DFT results

According to r2SCAN, Ho4NiGa12 [Im-3m] has a unit cell volume (34 atoms) of 607.9 Å³ and a volume per atom of 17.88 Å³.
According to HISS, In5Sb3Te3 [Pmm2] has a cell volume V (Z = 1) of 394.5 Å³.
According to HSE06, tetragonal SrHfO3 [I4/mcm] has a volume of the conventional unit cell of 271.1 Å³ and a number of formula units Z of 4.
At the GFN1-xTB (tight binding) level, GaAl2P3 [Imm2] shows a conventional cell volume of 261.0 Å³, a number of formula units Z of 2 and a volume per atom of 21.75 Å³.
At the r2SCAN level, YPt7Sn2P2 [I4/mmm] shows a cell volume V (Z = 2) of 457.9 Å³.
According to PBEsol+D3, In2PSb [P-4m2] has a unit cell volume of 118.3 Å³ and a number of formula units Z of 1.
According to r2SCAN, Hf8Zr4AlGa3 [Fmm2] has a volume of the unit cell of 1320 Å³ and a number of formula units Z of 4.
According to PET-OMat-S (machine-learned potential), Ba2Zn3TlSn4 [P-4m2] has a volume of the unit cell of 282.5 Å³ and a number of atoms in the cell of 10.
According to SevenNet-0 (machine-learned potential), Y3Tl [Pm-3m] has a unit-cell volume (Z = 1) of 116.7 Å³.
At the r2SCAN level, Zr6Al2O [Fm-3m] shows a unit cell volume of 692.3 Å³ and a number of atoms in the cell of 36.
At the r2SCAN level, Al6PSb3As2 [Pm] shows a volume of the conventional unit cell of 307.2 Å³ and a number of atoms in the cell of 12.
At the MACE-MPA-0+D3(BJ) (machine-learned potential) level, InVO4 [Cmmm] shows a volume of the conventional unit cell of 138.4 Å³ and a number of formula units Z of 2.
At the optB86b-vdW level, As2TeSe2 [P21/m] shows a unit cell volume of 250.2 Å³, a number of formula units Z of 2 and a volume per atom of 25.02 Å³.
At the r2SCAN level, NpTaO5 [C2/c] shows a conventional cell volume of 389.8 Å³ and a number of formula units Z of 4.
According to rVV10, BiSbSTeSe [Cm] has a unit-cell volume (20 atoms) of 601.2 Å³.
According to r2SCAN, HfNbWFe3 [R3m] has a unit cell volume (hexagonal axes, 18 atoms) of 268.7 Å³.
At the r2SCAN level, Mn2Pd4As [P-4m2] shows a cell volume (7 atoms) of 111.5 Å³.
According to N12, AuPO4 [C2/c] (remark: doubtful: it relaxed to a cell whose proportions differ from the given one's by over 8%) has a unit cell volume of 358.1 Å³ and a number of formula units Z of 4.
At the PBEsol level, ScZrCoSi2 [C2/m] shows a unit cell volume (Z = 4) of 310.5 Å³.
According to PBEsol, AgAu3Ge [C2/c] has a unit cell volume of 341.7 Å³, a number of atoms in the cell of 20 and a volume per atom of 17.08 Å³.
According to PET-OMat-S (machine-learned potential), ST12 Ge has a volume of the conventional unit cell (12 atoms) of 259.7 Å³ and a volume per atom of 21.64 Å³.
At the r2SCAN level, trigonal Te [P3221] shows a volume of the conventional unit cell (3 atoms) of 109.3 Å³.
According to SevenNet-0 (machine-learned potential), α-MnS (remark: not the ground state) has a unit cell volume (Z = 4) of 134.7 Å³.
According to PBEsol, Sr4TeS3 [Pm-3m] has a unit cell volume of 233.6 Å³, a number of formula units Z of 1 and a volume per atom of 29.20 Å³.